Simulation summary

Task: estimate the r2SCAN+rVV10 with HSE06 band edges result for monolayer GeS in contact with Al (111) (remark: this method failed a lab check: a barrier's change between two contacts, against spectra).
Answer: n-type SBH 0.890 eV and p-type SBH 1.51 eV

Q: What does DFT (r2SCAN) give for CaFe2O4-type BaLa₂O₄?
A: The K/μ is 2.08, the longitudinal elastic wave velocity (vl) is 4.77 km/s, the transverse sound velocity is 2.58 km/s, the vm is 2.88 km/s, the θD is 328 K and the theoretical minimum κL is 0.81 W m⁻¹ K⁻¹.

Q: What does DFT (PBEsol) give for vanadium selenide (VSe₂) (space group Pnma) (lattice fixed to that of HfSe₂)?
A: The lowest q = 0 optical phonon frequency ν_opt (minus sign if imaginary) is -32.09 cm^-1.

Q: What does DFT (r2SCAN) give for CaGeO3 (space group C2/c)?
A: The electron density-of-states effective mass is 0.46 m_e, the 300 K effective density of conduction-band states NC is 7.7e+18 cm⁻³, the energy offset of the second conduction band from the first is 1.36 eV, the effective mass of holes is 3.3 m_e, the DOS effective mass m*_DOS (holes) is 4.5 m_e and the effective density of states for holes at T = 300 K is 2.4e+20 cm⁻³.